{"formula": "KTmCl4", "sg": "C2/c, No. 15", "xc": "r2SCAN+rVV10 shifted to the HSE06 gap", "refractive index at long wavelengths": 1.63, "electronic permittivity": 2.65, "refractive index at 589 nm": 1.65, "birefringence at long wavelengths": 0.021, "birefringence at 589 nm": 0.022, "Abbe number": 44}
{"formula": "chalcopyrite cadmium silicon phosphide", "xc": "HSEsol", "isotropic shear modulus [GPa]": 44.6, "isotropic Young's modulus [GPa]": 115, "isotropic Poisson's ratio": 0.286, "elastic constant C11 [GPa]": 135, "elastic constant C12 [GPa]": 64.7, "elastic constant C13 [GPa]": 71.4}
{"formula": "Mg5SeS4", "sg": "I4/mmm, No. 139", "case": "selenium on the sulfur site, 4e (0, 0, 0.1), under optimal growth conditions for forming this defect", "xc": "r2SCAN with HSE06 band edges", "formation energy with Fermi level in mid gap [eV]": 0.04}
{"formula": "calcium fluoride (CaF2)", "sg": "Fm-3m, No. 225", "case": "calcium vacancy defect", "xc": "PBE0", "remark": "the host may rearrange around v_Ca(0)", "transition level above valence band (0/-1) [eV]": 2.04}
{"formula": "Si3N4", "case": "Ta migration by the interstitial mechanism, β-phase, charge +2, unpaired electrons: 3", "xc": "RPA+ on HSE06's orbitals", "remark": "this method missed its lab check", "migration barrier (along [0 0 1]) [eV]": 1.83}
{"formula": "CsHg4P2As", "sg": "P4/mmm", "xc": "SG4", "shear modulus (Hill average) [GPa]": 8.19, "Young's modulus (Hill average) [GPa]": 22.21, "elastic constant C11 [GPa]": 42.62, "elastic constant C12 [GPa]": 27.55, "elastic constant C13 [GPa]": 19.08, "elastic constant C33 [GPa]": 27.00}
{"formula": "Hf5O2N5", "sg": "C2/m, No. 12", "case": "(20-3) slab", "xc": "r²SCAN", "work function [eV]": 4.09}
{"formula": "Sc7Mg", "sg": "I4mm", "xc": "r²SCAN", "plasma frequency [eV]": 1.72, "rms Fermi velocity [×10⁵ m/s]": 1.74, "resistivity times mean free path [×10⁻¹⁶ Ω m²]": 31.7, "lowest plasma frequency [eV]": 1.55, "highest plasma frequency [eV]": 1.80, "resistivity times mean free path along best axis [×10⁻¹⁶ Ω m²]": 29.2}
{"formula": "1L-PdS2/PtTe2", "xc": "r2SCAN+rVV10", "unrelaxed work of separation [J/m²]": 0.296, "spacing [Å]": 3.175, "work function of the contact [eV]": 4.387, "change of vacuum level on adding the sheet [eV]": 0.116}
{"formula": "La3MnPt8", "sg": "R3m, No. 160", "xc": "r²SCAN", "field gradient Vzz (Mn) [×10²¹ V/m²]": -3.18, "field gradient's asymmetry (Mn)": 0.00, "quadrupole coupling size (Mn) [MHz]": 25.4, "highest NQR line (Mn) [MHz]": 7.61}
{"formula": "NdRu2P2", "sg": "I4/mmm", "xc": "r²SCAN", "plasma frequency [eV]": 4.74, "rms Fermi velocity [×10⁵ m/s]": 6.28, "resistivity times mean free path [×10⁻¹⁶ Ω m²]": 14.0, "lowest plasma frequency [eV]": 4.00, "highest plasma frequency [eV]": 5.96, "resistivity times mean free path along best axis [×10⁻¹⁶ Ω m²]": 9.28}
{"formula": "Li5AlO4", "sg": "Pmmn", "xc": "r²SCAN", "bulk modulus [GPa]": 87}
{"formula": "TiNbO4", "sg": "Cmmm, No. 65", "xc": "r2SCAN+U", "remark": "metallic, and in good metals electrons carry most of the heat", "bulk over shear modulus": 2.10, "longitudinal sound speed [km/s]": 8.17, "transverse sound speed [km/s]": 4.41, "mean sound speed [km/s]": 4.92, "Debye temperature [K]": 653, "minimum lattice thermal conductivity [W/(m K)]": 1.9}
{"formula": "VNiRuGe", "sg": "I-4m2, No. 119", "xc": "r²SCAN", "mean Bader charge (V) [e]": 1.11, "mean Bader charge (Ni) [e]": -0.24, "mean Bader charge (Ru) [e]": -0.75, "mean Bader charge (Ge) [e]": -0.12}
{"formula": "SrAc2PtO6", "sg": "P21/c", "xc": "r²SCAN", "energy above hull [meV/atom]": 4, "cohesive energy [eV/atom]": 5.83, "density [g/cm³]": 9.02, "formation energy with spin-orbit coupling [eV/atom]": -2.685}
{"formula": "C3H12GaP", "sg": "P21/m", "xc": "r2SCAN+rVV10", "electron density of states mass [m_e]": 0.73, "effective density of conduction states at 300 K [per cm³]": 1.6e+19, "distance to the next conduction band [eV]": 0.27, "hole mass [m_e]": 1.7, "hole density of states mass [m_e]": 5.5, "effective density of valence states at 300 K [per cm³]": 3.3e+20}